Ba3RhAg (P21/m) by r2SCAN → ΔH$_{f}$ -0.21 eV/atom
ordered Mg$_{0.5}$Cd$_{0.5}$Te (P$\bar{4}$m2), valence-band holes by r²SCAN + SOC → thermoelectric power (TEP) at 600 K with doping of 1e+18 per cubic centimetre 609 uV/K, thermoelectric power (TEP) at 600 K with doping of 1e+19 per cubic centimetre 412 uV/K, thermoelectric power (TEP) at 600 K with doping of 1e+20 per cubic centimetre 222 uV/K, thermoelectric power (TEP) at 600 K with doping of 1e+21 per cubic centimetre 83 uV/K
NbTiO$_{4}$ (C2/m) by r²SCAN+U → bulk modulus B 234 GPa
Au$_{3}$La$_{2}$Si$_{3}$ (Pmmn) by r2SCAN → real relative permittivity (n² − k²) at 633 nm 4.6, imaginary relative permittivity (2nk) at 633 nm 18